| crystal | symmetry | case | functional | single-atom carbon binding energy in the host [eV] | relaxation volume of one C interstitial [Å^3] | ΔM_tot of the cell on adding one C atom [μ_B] |
|---|---|---|---|---|---|---|
| hafnium zirconium nitride (HfZr₅N₅) | C2/m, No. 12 | C interstitial | r²SCAN | 2.16 | 1.8 | 0.00 |